Simulation summary

Crystal  Space group  Case  Functional  Remark  Result  expt.
C$_{13}$H$_{21}$ClO$_4$  P$\bar{1}$, #2  -  r²SCAN+rVV10  -  second-order elastic constant C$_{24}$ -1.5 GPa; second-order elastic constant C$_{25}$ 0.4 GPa; second-order elastic constant C$_{26}$ -3.5 GPa; second-order elastic constant C$_{34}$ -0.2 GPa; second-order elastic constant C$_{35}$ 0.8 GPa; second-order elastic constant C$_{36}$ -1.3 GPa  -
Mg$_6$ZrS$_8$  Fm$\bar{3}$m, #225  -  r²SCAN  -  formation energy relative to the convex hull 17 meV per atom; cohesive energy E$_c$ 4.32 eV atom⁻¹; crystal density 2.88 g/cm^3  -
Zr$_6$Co$_2$In  Immm, #71  -  r²SCAN  -  magnetic moment per atom 0.0 μ_B/atom  -
Au  R$\bar{3}$m, #166  -  GGA-PBEsol  -  crystal density 19.22 g/cm^3; mean nearest-neighbor separation 2.877 Å; a-axis length 2.877 Å; length of lattice vector c 21.36 Å; average of the 12 shortest interatomic distances from the Au site 2.887 Å  Au (Fm-3m): density = 19.3 g/cm³ (pure)
ordered In$_{0.75}$Ga$_{0.25}$N  P$\bar{4}$m2, #115  Pb at the Ga position ($\mathrm{Pb_{Ga}}$), 1 in 8  r²SCAN  doubtful: the moment doesn't fit the electron count, so bands are partly filled on this k-mesh  cell spin magnetic moment 0.750 μ_B; maximum local spin moment 0.107 μ_B  -
Ca$_2$In$_2$S$_5$  P$\bar{3}$m1, #164  -  r²SCAN+D3(BJ)-ATM  without LO-TO splitting  highest optical phonon frequency at Γ 421 cm⁻¹  -
ordered Zr$_{0.5}$Ti$_{0.5}$V$_2$  I$\bar{4}$m2, #119  -  r²SCAN  -  second-order elastic constant C$_{11}$ 145 GPa; second-order elastic constant C$_{12}$ 107 GPa; second-order elastic constant C$_{13}$ 90.8 GPa; second-order elastic constant C$_{33}$ 148 GPa; second-order elastic constant C$_{44}$ 10.0 GPa; second-order elastic constant C$_{66}$ 5.8 GPa  -
CuSnO(AsO$_4$)  C2/c, #15  -  HSE  -  computed VBM–CBM gap 0.7 eV  -
ScNi4Sn  F-43m  -  r²SCAN  metallic, and in good metals electrons carry most of the heat  electronic part of the thermal conductivity at 300 K derived from the electrical resistivity via the W–F law 14 W/m·K; ratio of bulk to shear moduli (K/G) 2.54; longitudinal sound velocity 5.55 km/s; S-wave velocity V$_S$ 2.82 km/s; average sound velocity 3.16 km/s; Debye temperature T$_D$ 397 K; κ$_{min}$ 1.1 W/m·K  -
Hg0.633Pd0.367Se  F-43m  random alloy  r²SCAN+rVV10  The cell didn't keep the structure that is given, since its atoms moved up to 1.7 Å from their sites and it was strained by 10%, so its values are those of a distorted form  ΔE$_{mix}$ 29.6 meV per atom; symmetric Margules parameter W 0.255 eV per shared site; crystal density 8.30 g/cm^3; excess volume relative to Vegard's law -5.7 %  -
MoRh6Pt  P4/mmm  -  r²SCAN  -  unscreened Drude plasma energy 6.19 eV; smallest eigenvalue of the unscreened plasma frequency tensor 5.57 eV; lowest plasmon energy ħω_pl 9.25 eV; negative of the ratio of the real to the imaginary part of the permittivity at 633 nm 0.58; α$_s$ (opaque sample) 23 %; daylight transmittance of a 10 nm film 9 %  -
Ga$_2$AlSb$_3$  I$\bar{4}$m2, #119  (116)-oriented surface, outermost layer Ga$_2$AlSb$_3$, subsurface Ga$_2$AlSb$_3$, from the bulk band edges  r²SCAN+rVV10  -  conduction band minimum below the vacuum level 4.0 eV  -